Computed values

| formula | space group | case | theory | remark | result |
|---|---|---|---|---|---|
| TmAgSe2 | P212121 | N on Se's site, site 4a at 0.23 0.98 0.53 | HSE06 hybrid DFT | 4f levels left out | ε(0/-) − Ev 0.03 eV; Ec − ε(0/-) 2.02 eV |
| β-trisilicon tetranitride | - | pair made of a Ge-for-Si substitution and a P-for-Si substitution (GeSi–PSi) | HSE06 hybrid DFT | Ge_Si–P_Si(-3) has rearranged away from the named sites; some electrons of Ge_Si–P_Si(-3) may be the host's own | ε(-/3-) − Ev 5.03 eV; Ec − ε(-/3-) 0.75 eV |
| monoclinic GaAlO3 | C2/m | Mg on Ga's site | HSE06 hybrid DFT | further charges may be stable | ε(0/-) − Ev 0.83 eV; Ec − ε(0/-) 4.36 eV |
| LiGeBO4 | I-4 | Li vacancy | HSE06 hybrid DFT | further charges may be stable | ε(+/0) − Ev 0.60 eV; Ec − ε(+/0) 6.18 eV; ε(0/-) − Ev 1.14 eV; Ec − ε(0/-) 5.64 eV |
| AgHg2GaS4 (silver mercury gallium sulfide) | No. 121 | H at an interstitial site (H_i) | HSE06 hybrid DFT | - | ε(+/0) − Ev 1.19 eV; Ec − ε(+/0) 0.00 eV |
| orthorhombic silver gallium disulfide | - | S interstitial (S_i) | DD-RSH-CAM | - | ε(+/0) − Ev 0.76 eV; Ec − ε(+/0) 2.18 eV; ε(0/2-) − Ev 2.70 eV; Ec − ε(0/2-) 0.25 eV |
| Sr2Ge2Se5 | No. 14 | As-for-Se substitution (AsSe), 4e (0.1, 0.09, 0.94) | r2SCAN+rVV10 with HSE06 band edges | further charges may be stable | ε(+/-) − Ev 0.98 eV; Ec − ε(+/-) 1.17 eV |
| alpha-gallium mononitride | - | pair made of a F-for-N substitution and a Ga monovacancy (FN–VGa) | r2SCAN meta-GGA | - | ε(2+/+) − Ev -0.13 eV; ε(+/0) − Ev 0.65 eV; ε(0/-) − Ev 1.05 eV |
| Na2PdP2O7 | No. 15 | C-for-O substitution (CO), crystallographic site 8f, atomic coordinates (0.11, 0.22, 0.01) | r2SCAN with HSE06 band edges | - | ε(+/0) − Ev 1.35 eV; Ec − ε(+/0) 2.35 eV; ε(0/-) − Ev 2.90 eV; Ec − ε(0/-) 0.80 eV |
| Ga3Al2P3S3 | No. 25 | Al monovacancy (VAl) | DD-RSH-CAM | further charges may be stable | ε(2-/3-) − Ev 2.38 eV; Ec − ε(2-/3-) 0.58 eV |
| Ti2Ir2BiAs | Pm | Ti vacancy, site 1b at 0.61 0.5 0.88 | HSE06 hybrid DFT | - | ε(2+/+) − Ev 0.25 eV; Ec − ε(2+/+) 0.99 eV; ε(+/0) − Ev 0.30 eV; Ec − ε(+/0) 0.95 eV; ε(0/-) − Ev 0.31 eV; Ec − ε(0/-) 0.94 eV |
| m-hafnium(IV) oxide | - | pair made of a Ti-for-Hf substitution and an O interstitial (Ti_Hf–O_i) | r2SCAN meta-GGA | - | ε(2+/+) − Ev 0.12 eV; ε(+/0) − Ev 0.54 eV; ε(0/2-) − Ev 1.56 eV; ε(2-/3-) − Ev 3.64 eV; ε(3-/4-) − Ev 4.70 eV |
| Zn2OS | No. 122 | Li-for-Zn substitution (LiZn) | DD-RSH-CAM | further charges may be stable | ε(0/-) − Ev 0.92 eV; Ec − ε(0/-) 2.42 eV |
| ordered Hg0.5Zn0.5Se | No. 33 | Pm-for-Hg substitution (PmHg) | r2SCAN+rVV10 with HSE06 band edges | 4f levels left out | ε(+/0) − Ev 1.06 eV; Ec − ε(+/0) 0.01 eV |
| LiNbCl6 (lithium hexachloroniobate) | No. 148 | Dy-for-Li substitution (DyLi) | DD-RSH-CAM | further charges may be stable; The perfect crystal gains by a distortion that a defect or a carrier set off in another calculation, so it is probably unstable at 0 K, and these numbers are for the undistorted form; 4f levels left out | ε(2+/+) − Ev 3.10 eV; Ec − ε(2+/+) 1.16 eV |
| Al2SiTe | No. 122 | H at an interstitial site (H_i) | DD-RSH-CAM | - | ε(+/-) − Ev 0.87 eV; Ec − ε(+/-) 0.78 eV |
| SrTiO3 | Imma | Ti on Sr's site | DD-RSH-CAM | further charges may be stable; By its imaginary polar vibration the perfect crystal would distort at 0 K, and these numbers are for the undistorted form | ε(2+/+) − Ev 2.55 eV |
| wurtzite aluminium nitride | No. 186 | pair made of a Si-for-Al substitution and a Zr-for-Al substitution (SiAl–ZrAl) | HSE06 hybrid DFT | - | ε(2+/+) − Ev 3.90 eV; Ec − ε(2+/+) 1.70 eV; ε(+/0) − Ev 4.72 eV; Ec − ε(+/0) 0.88 eV |
| Rb2Cu2TiS4 | P42/mcm | Er on Cu's site | r2SCAN with HSE06 band edges | further charges may be stable; 4f levels left out | ε(2+/0) − Ev 1.49 eV; Ec − ε(2+/0) 1.15 eV |
| InAlP2 | I-42d | In vacancy | HSE06 hybrid DFT | further charges may be stable | ε(3+/+) − Ev 0.65 eV; Ec − ε(3+/+) 1.71 eV; ε(+/2-) − Ev 1.21 eV; Ec − ε(+/2-) 1.15 eV; ε(2-/3-) − Ev 1.52 eV; Ec − ε(2-/3-) 0.84 eV |
| LiBa2ReN4 (lithium barium rhenium nitride) | No. 11 | Mn-for-Li substitution (MnLi) | HSE06 hybrid DFT | further charges may be stable | ε(2+/+) − Ev 0.07 eV; Ec − ε(2+/+) 2.75 eV |
| YZn3N3 | P63/mmc | Zr on Y's site | r2SCAN with HSE06 band edges | - | ε(+/0) − Ev 1.84 eV; Ec − ε(+/0) 0.01 eV |
| Cs3B6H12Se4Br | No. 186 | Ba-for-Cs substitution (BaCs) | r2SCAN with HSE06 band edges | - | ε(+/-) − Ev 4.28 eV; Ec − ε(+/-) 1.34 eV |
| AgCuZnSiTe4 | No. 82 | Te monovacancy (VTe) | r2SCAN+rVV10 with HSE06 band edges | - | ε(0/2-) − Ev 0.72 eV; Ec − ε(0/2-) 0.26 eV |
| DyMoO4Cl | C2/m | interstitial H | HSE06 hybrid DFT | 4f levels left out | ε(+/0) − Ev 2.57 eV; Ec − ε(+/0) 1.23 eV |
| KH3Se2O8 | No. 14 | F-for-O substitution (FO), 4e (0.38, 0.22, 0.88) | DD-RSH-CAM | - | ε(+/-) − Ev 5.08 eV; Ec − ε(+/-) 4.26 eV |
| 4H-carborundum | - | pair made of a B-for-C substitution and a Si monovacancy (BC–VSi) | HSE06 hybrid DFT | B_C–v_Si(0) can rearrange into a lower defect; B_C–v_Si can rearrange into a lower defect | ε(3+/0) − Ev 0.25 eV; Ec − ε(3+/0) 2.89 eV |
| ordered Mg0.25Zn0.75O | No. 8 | N-for-O substitution (NO), crystallographic site 2a located at 0.31, 0, 0.3 | HSE06 hybrid DFT | further charges may be stable | ε(0/-) − Ev 1.64 eV; Ec − ε(0/-) 1.44 eV |
| Sr3P4 (strontium phosphide) | No. 43 | S-for-P substitution (SP), Wyckoff position 16b at (0.09, 0.17, 0.99) | HSE06 hybrid DFT | - | ε(+/0) − Ev 0.64 eV; Ec − ε(+/0) 0.85 eV; ε(0/-) − Ev 0.90 eV; Ec − ε(0/-) 0.60 eV |
| monoclinic ZrO2 | P21/c | Cl on O's site next to interstitial F | r2SCAN meta-GGA | - | ε(2+/0) − Ev 0.68 eV; ε(0/-) − Ev 4.16 eV |
| Ba2TiS4 (barium titanium sulfide) | No. 62 | Nb-for-Ti substitution (NbTi) | DD-RSH-CAM | further charges may be stable | ε(+/0) − Ev 2.63 eV; Ec − ε(+/0) 0.95 eV; ε(0/-) − Ev 3.29 eV; Ec − ε(0/-) 0.29 eV |
| HfZrO4 | Pc | La on Hf's site next to Si on Hf's site, an ordered alloy | HSE06 hybrid DFT | the host may rearrange around La_Hf–Si_Hf(+1) | ε(+/0) − Ev 0.60 eV; Ec − ε(+/0) 4.98 eV |